DFT results

Rb$_3$Mn$_2$H$_9$ (space group R$\bar{3}$c, No. 167) by DFT-r2SCAN -> electron mass (in the ab plane) 15 m_e, electron mass (along c) 11 m_e
titanium(IV) oxide (space group Pnma, No. 62) by DFT-r2SCAN -> electron mass (along b) 1.5 m_e, electron mass (along a) 2.0 m_e, electron mass (along c) 35 m_e; vs observed: TiO2 (anatase, I41/amd): electron mass = 1 m_e (single crystal)
C$_7$H$_{14}$Cl$_2$N$_6$OS$_2$ (space group P$\bar{1}$, No. 2) by r2SCAN+rVV10 -> electron mass (at 14° from b) 4.1 m_e, electron mass (at 6° from a) 14 m_e
TbPaSe4 (space group C2/m) by r2SCAN+rVV10 -> electron mass (along b) 2.8 m_e, electron mass (at 2° from c) 6.8 m_e
CsTa2(P3O10)(PO4)2 (space group P-1, triclinic) by DFT-r2SCAN -> electron mass (along a) 0.72 m_e
sodium metagallate (space group R$\bar{3}$m, No. 166) by DFT-r2SCAN -> electron mass (in the ab plane) 0.31 m_e, electron mass (along c) 0.40 m_e
Na2PbNiCl6 (space group R3) by r2SCAN+U+rVV10 -> electron mass (in the ab plane) 34 m_e
Pb$_2$VO(AsO$_4$)$_2$ (space group P2$_1$/c, No. 14) by r2SCAN+U -> electron mass (along c) 1.2 m_e
farringtonite (tribasic magnesium phosphate) by DFT-r2SCAN -> electron mass (at 16° from c) 0.51 m_e, electron mass (along b) 0.51 m_e, electron mass (at 16° from the normal to the bc plane) 0.52 m_e
K$_5$AgO$_2$Cl$_2$ (space group Cmmm, No. 65) by r2SCAN+rVV10 -> electron mass (along a) 0.40 m_e, electron mass (along c) 0.69 m_e, electron mass (along b) 0.84 m_e
Tl3Mg2NiF9 (space group P-3m1) by r2SCAN+U -> electron mass (in the ab plane) 5.7 m_e, electron mass (along c) 18 m_e
Ba2P2O7 (space group Pnma) by DFT-r2SCAN -> electron mass (along c) 0.56 m_e, electron mass (along a) 0.57 m_e, electron mass (along b) 0.60 m_e
K$_2$TiOS$_2$ (space group C2/c, No. 15) by DFT-r2SCAN -> electron mass (along c) 0.58 m_e
Sr$_2$InSbTe$_5$ (space group Cmc2$_1$, No. 36) by r2SCAN+rVV10 -> electron mass (along a) 0.14 m_e, electron mass (along c) 0.27 m_e, electron mass (along b) 0.57 m_e
Rb$_3$Tl$_3$ZnF$_8$ (space group R$\bar{3}$m, No. 166) by DFT-r2SCAN -> electron mass (in the ab plane) 1.4 m_e, electron mass (along c) 10 m_e
K2VTe3O12 (space group R-3m) by DFT-r2SCAN -> electron mass (in the ab plane) 1.5 m_e, electron mass (along c) 1.1 m_e